TbNi4P2 [P42/mnm] by r2SCAN meta-GGA -> ρλ along the worst axis 19.2 ×10⁻¹⁶ Ω m²
orthorhombic Y2PO [Pmmn, No. 59] by r2SCAN meta-GGA -> E_form -2.50 eV atom⁻¹
triclinic MnSc2VO6 [P1, No. 1] by r²SCAN+U -> per-axis rms displacement of Mn atoms from equilibrium at 298 K 0.077 Å, per-axis rms displacement of Sc atoms from equilibrium at 298 K 0.068 Å, per-axis rms displacement of V atoms from equilibrium at 298 K 0.063 Å, per-axis rms displacement of O atoms from equilibrium at 298 K 0.076 Å
TiICl2 [P-1] by r²SCAN+U+rVV10 -> total magnetic moment per atom 0.25 μ_B/atom
Zn3BeS4 [I-42m] by r2SCAN meta-GGA -> maximum longitudinal piezoelectric stress coefficient 0.07 C/m2, largest longitudinal piezoelectric charge coefficient 0.6 pC/N, maximum shear piezoelectric coefficient d 1.2 pC/N, hydrostatic piezoelectric strain coefficient (magnitude) 0.0 pC/N, piezoelectric voltage constant g33 maximized over crystal orientation 8.8 mV m/N, maximum piezoelectric coupling k² for the thickness mode 0.0 %
hafnium disulfide/MoSTe vdW heterojunction by r²SCAN+rVV10 (remark: unreliable, as it has next to no gap) -> interlayer binding energy per unit area 16.4 meV/Å^2, separation between the two sheets 3.62 Å, interlayer dipole step 0.518 eV
monoclinic NaAuHfO3 [C2/m, No. 12] by r2SCAN meta-GGA -> E_form -2.33 eV atom⁻¹
monoclinic TlBa2NbO6 [C2/m, No. 12] by HSE06 hybrid DFT -> calculated band gap 3.53 eV
tetragonal BaAg2As2 [I4/mmm, No. 139] by r2SCAN meta-GGA -> Re(ε) at 633 nm 5.7, imaginary part of the dielectric function at 633 nm 12
tetragonal Cu2CdSiS4(1 1 0) [I-42m, No. 121], slab: large by the study of adsorption in HSE06 (starting from r²SCAN's structures) (remark: at this coverage) -> ΔE_H* (HSE06) 0.66 eV
Ba2RhAuGa [P4/nmm] by r2SCAN meta-GGA -> PDOS(EF) of barium 5d orbitals per eV per atom of Ba 0.52, PDOS(EF) of rhodium 4d orbitals per eV per atom of Rh 0.25, PDOS(EF) of gold 5d orbitals per eV per atom of Au 0.019, PDOS(EF) of gallium 4s orbitals per eV per atom of Ga 0.057, PDOS(EF) of gallium 4p orbitals per eV per atom of Ga 0.34
monoclinic C18H8N2 [P21/c, No. 14] by r²SCAN+rVV10 -> hole effective mass along a direction 18° from [101] 3.7 m_e, mh* (28° from a) 12 m_e, effective mass of holes in the b direction 38 m_e
tetragonal LiMgVF6 [P42nm, No. 102] by r²SCAN+U -> formation energy relative to the convex hull 0.0 meV atom⁻¹, ρ 3.36 g/cc
tetragonal SrAgAlSn2 [I-4m2, No. 119] by r2SCAN meta-GGA -> n(Ag 4d) per atom summed over filled states 9.8, occupied Ag 4d band center relative to the Fermi level -5.45 eV, n(Al 3p) per atom summed over filled states 2.2, occupied Al 3p band center relative to the Fermi level -4.15 eV, n(Sn 5s) per atom summed over filled states 1.4, occupied Sn 5s band center relative to the Fermi level -8.19 eV
tetragonal Y3Rh4Zn [P4/mmm, No. 123] by r2SCAN meta-GGA -> zinc electric field gradient (Vzz) -0.39 ×10²¹ V/m², asymmetry parameter of the electric field gradient at Zn 0.00, Zn quadrupolar coupling constant CQ (absolute value) 1.16 MHz, Zn NQR frequency ν_NQR (highest line) 0.348 MHz
ScZrGa [I4mm] by HSE12 -> min. optical phonon freq. at Γ (imag. as negative) 154.1 cm-1